Computed values

YbGa4 (C2/m) was studied in r2SCAN meta-GGA, where its Δa/a$_0$ in percent at a ΔV/V$_0$ of 1% equals 0.37, its percent change in lattice parameter b per 1% change in volume equals 0.35 and its per cent change in c-axis length for a unit-cell volume change of 1 per cent equals 0.32.
MgB4 (Pnma) was studied in r2SCAN meta-GGA, where its Δa/a$_0$ in percent at a ΔV/V$_0$ of 1% equals 0.50, its percent change in lattice parameter b per 1% change in volume equals 0.29 and its per cent change in c-axis length for a unit-cell volume change of 1 per cent equals 0.21.
TiO2-II (Pbcn) was studied in r2SCAN meta-GGA, where its Δa/a$_0$ in percent at a ΔV/V$_0$ of 1% equals 0.30, its percent change in lattice parameter b per 1% change in volume equals 0.43 and its per cent change in c-axis length for a unit-cell volume change of 1 per cent equals 0.28.
rhombohedral Sr$_2$CuO$_2$Br (R-3m) was studied in r2SCAN meta-GGA, where its Δa/a$_0$ in percent at a ΔV/V$_0$ of 1% equals 0.31 and its per cent change in c-axis length for a unit-cell volume change of 1 per cent equals 0.37.
Lu2WO6 (P2/c) was studied in r2SCAN meta-GGA, where its Δa/a$_0$ in percent at a ΔV/V$_0$ of 1% equals 0.35, its percent change in lattice parameter b per 1% change in volume equals 0.28 and its per cent change in c-axis length for a unit-cell volume change of 1 per cent equals 0.33.
Within r2SCAN meta-GGA, orthorhombic YScS$_3$ (yttrium scandium sulfide) (Pnma) is found to have a Δa/a$_0$ in percent at a ΔV/V$_0$ of 1% of 0.15, a percent change in lattice parameter b per 1% change in volume of 0.44 and a per cent change in c-axis length for a unit-cell volume change of 1 per cent of 0.40.
Within r2SCAN meta-GGA, hexagonal intermetallic LiPrSn (P6$_3$mc) is found to have a Δa/a$_0$ in percent at a ΔV/V$_0$ of 1% of 0.30 and a per cent change in c-axis length for a unit-cell volume change of 1 per cent of 0.40.
Within r²SCAN+rVV10, monoclinic TeOF$_2$ (P2$_1$) is found to have a Δa/a$_0$ in percent at a ΔV/V$_0$ of 1% of 0.34, a percent change in lattice parameter b per 1% change in volume of 0.40 and a per cent change in c-axis length for a unit-cell volume change of 1 per cent of 0.28.
La2Mn2O3Se2 (I4/mmm) was studied in r2SCAN meta-GGA, where its Δa/a$_0$ in percent at a ΔV/V$_0$ of 1% equals 0.18 and its per cent change in c-axis length for a unit-cell volume change of 1 per cent equals 0.64.
tetragonal Hg$_4$TeSe$_2$S (I-42m) was studied in r²SCAN+rVV10, where its Δa/a$_0$ in percent at a ΔV/V$_0$ of 1% equals 0.33 and its per cent change in c-axis length for a unit-cell volume change of 1 per cent equals 0.33.
Within r2SCAN meta-GGA, TiP-type ZrAs is found to have a Δa/a$_0$ in percent at a ΔV/V$_0$ of 1% of 0.37 and a per cent change in c-axis length for a unit-cell volume change of 1 per cent of 0.26.
trigonal Bi$_4$InSe$_7$ (bismuth indium selenide) (P-3m1) was studied in r²SCAN+rVV10, where its Δa/a$_0$ in percent at a ΔV/V$_0$ of 1% equals 0.20 and its per cent change in c-axis length for a unit-cell volume change of 1 per cent equals 0.61.
BaHf(PO4)2 (C2/m) was studied in r2SCAN meta-GGA, where its Δa/a$_0$ in percent at a ΔV/V$_0$ of 1% equals 0.63, its percent change in lattice parameter b per 1% change in volume equals 0.07 and its per cent change in c-axis length for a unit-cell volume change of 1 per cent equals 0.28.
Within r2SCAN meta-GGA, orthorhombic CuS$_2$ (copper sulfide) (Pnnm) is found to have a Δa/a$_0$ in percent at a ΔV/V$_0$ of 1% of 0.23, a percent change in lattice parameter b per 1% change in volume of 0.36 and a per cent change in c-axis length for a unit-cell volume change of 1 per cent of 0.42.
Within r2SCAN meta-GGA, monoclinic Ag$_2$HgSiSe$_2$S$_2$ (C2) is found to have a Δa/a$_0$ in percent at a ΔV/V$_0$ of 1% of 0.40, a percent change in lattice parameter b per 1% change in volume of 0.37 and a per cent change in c-axis length for a unit-cell volume change of 1 per cent of 0.23.
Within r²SCAN+U, trigonal Ba$_3$NiTa$_2$O$_9$ (barium nickel tantalum oxide) (P-3m1) is found to have a Δa/a$_0$ in percent at a ΔV/V$_0$ of 1% of 0.34 and a per cent change in c-axis length for a unit-cell volume change of 1 per cent of 0.33.
Within r2SCAN meta-GGA, tetragonal AlTiN$_2$ (aluminum titanium nitride) (P4/mmm) is found to have a Δa/a$_0$ in percent at a ΔV/V$_0$ of 1% of 0.31 and a per cent change in c-axis length for a unit-cell volume change of 1 per cent of 0.38.
Within r2SCAN meta-GGA, orthorhombic intermetallic CaAg (Cmcm) is found to have a Δa/a$_0$ in percent at a ΔV/V$_0$ of 1% of 0.56, a percent change in lattice parameter b per 1% change in volume of 0.29 and a per cent change in c-axis length for a unit-cell volume change of 1 per cent of 0.15.
Within r²SCAN+rVV10, alpha-As$_2$Te$_3$ is found to have a Δa/a$_0$ in percent at a ΔV/V$_0$ of 1% of 0.51, a percent change in lattice parameter b per 1% change in volume of 0.08 and a per cent change in c-axis length for a unit-cell volume change of 1 per cent of 0.39.
Ta5Ge3 (I4/mcm) was studied in r2SCAN meta-GGA, where its Δa/a$_0$ in percent at a ΔV/V$_0$ of 1% equals 0.29 and its per cent change in c-axis length for a unit-cell volume change of 1 per cent equals 0.41.
Within r²SCAN+rVV10, tetragonal Hg$_4$Te$_2$SeS (I-42m) is found to have a Δa/a$_0$ in percent at a ΔV/V$_0$ of 1% of 0.32 and a per cent change in c-axis length for a unit-cell volume change of 1 per cent of 0.36.